First-principles data

* corundum-type indium oxide in R$\bar{3}$c, No. 167: HSE06 calculated least direct gap 2.74 eV [measured: In2O3 (bixbyite, Ia-3): optical gap 3.71 eV]